formula	method	remark	result	expt.
Ti3Pt5 on H-terminated diamond(110)	r2SCAN with HSE06 band edges	this method failed its lab check	electron barrier height 4.85 eV; hole barrier height 0.44 eV	-
P-3m1 Ti2O(0001) on R-3c Fe2O3(0001)	r2SCAN+rVV10 with HSE06 band edges	this method failed a lab check: a barrier's change between two metals on one substrate	electron barrier height 0.90 eV; hole barrier height 2.54 eV	-
K/AlGaAs2(001) stack	r2SCAN with HSE06 band edges	this method failed a lab check: a barrier's change between two contacts on one III–V crystal; this method failed a lab check: a barrier's change between two nitrides or other such compounds on Si or Ge	electron barrier height 1.30 eV; hole barrier height 0.435 eV	-
Ir/6H-SiC(000-1) stack	r2SCAN with HSE06 band edges	this method failed its lab check	electron barrier height 0.78 eV; hole barrier height 2.13 eV	Ir on SiC (4H): Schottky barrier for electrons 1.35 eV (film, n-type epilayer, C-V)
TiSb2 on ZnO(10-10)	r2SCAN with HSE06 band edges	this method failed its lab check	electron barrier height -0.47 eV; hole barrier height 2.97 eV	-
YGa6/InAlP2(110) stack	r2SCAN with HSE06 band edges	this method failed its lab check	electron barrier height 1.09 eV; hole barrier height 1.14 eV	-
I4/mmm NbPd3(001) on an I-42d CuInS2(101) substrate	r2SCAN+rVV10 with HSE06 band edges	this method failed a lab check: a barrier's change between two metals on one substrate	electron barrier height 0.32 eV; hole barrier height 0.87 eV	-
I4/mmm Mn3Ga(001) on F-43m AlSb(100)	r2SCAN+rVV10 with HSE06 band edges	this method failed a lab check: a barrier's change between two metals on one substrate	electron barrier height 0.97 eV; hole barrier height 0.58 eV	-
Nb5Si3/Si(001) stack, with segregated Mg	r2SCAN with HSE06 band edges	this method failed its lab check	electron barrier height 0.33 eV; hole barrier height 0.79 eV	-
C2/m TaAs2(100) on Pnma LaLuO3(111)	r2SCAN+rVV10 with HSE06 band edges	this method failed a lab check: a barrier's change between two metals on one substrate	electron barrier height 3.20 eV; hole barrier height 3.35 eV	-
Pt(001) coating on ZnF2(100) (rutile type)	r2SCAN+rVV10 with HSE06 band edges	-	electron barrier height 2.24 eV	-
P6/mmm TaB2(0001) on a P63mc AlN(11-20) substrate, fit 3	r2SCAN+rVV10 with HSE06 band edges	this method failed a lab check: a barrier's change between two metals on one substrate	electron barrier height 2.20 eV; hole barrier height 3.45 eV	-
Pnma NiGe(101) on a F-43m SiC(110) substrate	r2SCAN+rVV10 with HSE06 band edges	this method failed a lab check: a barrier's change between two metals on one substrate	electron barrier height 0.56 eV; hole barrier height 1.66 eV	-
I4/mcm Ni2B(101) on P-4m2 InGaP2(001) [zincblende (100)]	r2SCAN+rVV10 with HSE06 band edges	this method failed a lab check: a barrier's change between two metals on one substrate	electron barrier height 1.11 eV; hole barrier height 0.67 eV	-
V/CdSe(0001) stack	r2SCAN with HSE06 band edges	this method failed a lab check: a barrier's change between two contacts on one III–V crystal; this method failed a lab check: a barrier's change between two nitrides or other such compounds on Si or Ge	electron barrier height -0.24 eV; hole barrier height 1.65 eV	-
ScPt/In2AsP(110) stack	r2SCAN with HSE06 band edges	this method failed its lab check	electron barrier height -0.25 eV; hole barrier height 1.00 eV	-